DFT results

Q: What does DFT-r2SCAN give for RaTcO<sub>3</sub> (P6<sub>3</sub>/mmc)?
A: The unit cell volume (20 atoms) is 289.4 Å³.

Task: estimate the DFT-HSE06 result for Tl<sub>2</sub>HgSiSe<sub>4</sub> (I-42m).
Answer: cell volume (16 atoms) 449.0 Å³

Task: estimate the DFT-r2SCAN result for Pd2Pt2Cu5 (P-1).
Answer: conventional cell volume 119.1 Å³ and number of atoms in the cell 9

Q: What does PET-OMat-S (machine-learned potential) give for CuHg<sub>2</sub>InSe<sub>4</sub> (I-42m)?
A: The cell volume is 447.2 Å³ and the number of atoms in the cell is 16.

Task: estimate the DFT-HSE06 result for fergusonite YTaO<sub>4</sub> (C2/c).
Answer: unit-cell volume 293.3 Å³ and number of atoms in the cell 24

Q: What does rVV10 give for Hf<sub>2</sub>PtS<sub>6</sub> (P-3m1)?
A: The volume of the conventional unit cell (Z = 1) is 194.5 Å³.

Q: What does vdW-DF give for Mo<sub>3</sub>Al<sub>2</sub>GaSb<sub>3</sub> (Fmm2)?
A: The cell volume V (Z = 4) is 666.0 Å³.

Q: What does MACE-MPA-0 (machine-learned potential) give for Zr<sub>2</sub>Ti<sub>4</sub>GeAs<sub>2</sub> (Amm2)?
A: The volume of the conventional unit cell is 315.9 Å³, the number of atoms in the cell is 18 and the volume per atom is 17.55 Å³.

Task: estimate the rSCAN result for Hg<sub>3</sub>Te<sub>2</sub>Cl<sub>2</sub> (I2<sub>1</sub>3).
Answer: volume of the conventional unit cell (28 atoms) 845.5 Å³

Q: What does r²SCANh give for AgCrZrS4 (Imma)?
A: The volume of the conventional unit cell is 576.5 Å³ and the number of atoms in the cell is 28.

Q: What does r²SCAN+rVV10 give for RbAg<sub>2</sub>VBr<sub>8</sub> (P-1)?
A: The unit cell volume (12 atoms) is 341.3 Å³.

Task: estimate the DFT-r2SCAN result for KGe2Br5 (I4/mcm).
Answer: cell volume (32 atoms) 990.2 Å³

Q: What does PET-OMAD-S (machine-learned potential) give for CsScSSe (R3m)?
A: The unit cell volume (hexagonal axes) is 316.6 Å³ and the number of atoms in the cell is 12.

Task: estimate the optB86b-vdW result for HoMnO3 (P63cm).
Answer: unit cell volume 365.4 Å³ and number of formula units Z 6

Q: What does r²SCAN+D3(BJ) give for N<sub>2</sub>IBrCl<sub>2</sub> (P-1)?
A: The cell volume is 354.7 Å³ and the number of formula units Z is 2.

Task: estimate the DFT-PBEsol result for Cs<sub>2</sub>K<sub>2</sub>Cu<sub>3</sub>Ag (Pmm2).
Answer: unit-cell volume (8 atoms) 281.1 Å³

Task: estimate the r²SCAN+rVV10 result for AgVP<sub>2</sub>Se<sub>6</sub> (P1).
Answer: unit cell volume (10 atoms) 235.0 Å³

Q: What does DFT-r2SCAN give for BaPtAl<sub>2</sub> (R3m)?
A: The cell volume (hexagonal axes, Z = 3) is 306.1 Å³ and the volume per atom is 25.51 Å³.

Q: What does PET-MAD-S 1.6 (machine-learned potential) give for GaB<sub>2</sub>P<sub>2</sub>Sb (P3m1)?
A: The cell volume V is 98.74 Å³ and the number of formula units Z is 1.

Task: estimate the DFT-r2SCAN result for Ca<sub>2</sub>PdO<sub>4</sub> (Pbam).
Answer: conventional cell volume (14 atoms) 173.7 Å³

Task: estimate the DFT-r2SCAN result for BaSrIn<sub>2</sub>O<sub>5</sub> (P4/mmm).
Answer: volume of the conventional unit cell (9 atoms) 140.0 Å³

Q: What does DFT-r2SCAN give for MoCu<sub>3</sub>RuNi<sub>3</sub> (Pmm2)?
A: The unit cell volume (Z = 1) is 95.77 Å³.

Q: What does DFT-r2SCAN give for Zr3Au4 (R-3)?
A: The volume of the unit cell (hexagonal axes, 42 atoms) is 822.4 Å³.

Task: estimate the SevenNet-0 (machine-learned potential) result for Zn<sub>2</sub>CuGeO<sub>4</sub> (R3m).
Answer: volume of the conventional unit cell (hexagonal axes, Z = 3) 300.0 Å³